{"compound": "Mn4Ni3As4", "space_group": "#215", "method": "r2SCAN meta-GGA", "total magnetic moment [μB/formula unit]": 16.14}
{"compound": "Zr10MnSnAs4", "space_group": "I422", "method": "GGA-PBE", "remark": "another spin order may be lower", "total magnetic moment [μB/formula unit]": 1.98}
{"compound": "KIF4 (potassium tetrafluoroiodate)", "space_group": "#140", "method": "PBE0", "total magnetic moment [μB/formula unit]": 0.00}
{"compound": "Mo5IrB4", "space_group": "#83", "method": "r2SCAN meta-GGA", "total magnetic moment [μB/formula unit]": 0.00}
{"compound": "Ni11In5", "space_group": "P2/m", "method": "r2SCAN meta-GGA", "total magnetic moment [μB/formula unit]": 0.00}
{"compound": "Y6Co4NiPd", "space_group": "#139", "method": "PBEsol+SOC", "remark": "another spin order may be lower", "total magnetic moment [μB/formula unit]": 2.15}
{"compound": "Ga4BiAs3", "space_group": "P-43m", "method": "r²SCAN+rVV10", "total magnetic moment [μB/formula unit]": 0.00}
{"compound": "SiP2 (silicon diphosphide)", "space_group": "#113", "method": "r2SCAN meta-GGA", "total magnetic moment [μB/formula unit]": 0.00}
{"compound": "InSbSe", "space_group": "#6", "method": "optB86b-vdW", "total magnetic moment [μB/formula unit]": 0.00}
{"compound": "MnV2P4O14", "space_group": "P-1", "method": "r2SCAN meta-GGA", "remark": "another spin order may be lower", "total magnetic moment [μB/formula unit]": 8.99}
{"compound": "Rb2Pa2UTe6", "space_group": "#12", "method": "r²SCAN+rVV10", "total magnetic moment [μB/formula unit]": 6.00}
{"compound": "TlHgS2", "space_group": "#23", "method": "optB88-vdW", "total magnetic moment [μB/formula unit]": 0.00}
{"compound": "TiVP4O14", "space_group": "#1", "method": "r2SCAN meta-GGA", "remark": "another spin order may be lower", "total magnetic moment [μB/formula unit]": 1.0}
{"compound": "LuNi4Sn", "space_group": "#216", "method": "r2SCAN meta-GGA", "total magnetic moment [μB/formula unit]": 0.00}
{"compound": "FeNi", "space_group": "#166", "method": "r2SCAN meta-GGA", "total magnetic moment [μB/formula unit]": 3.53}
{"compound": "CsKAgF6", "space_group": "Cm", "method": "r2SCAN meta-GGA", "remark": "the magnetic order is undecided", "total magnetic moment [μB/formula unit]": 0.00}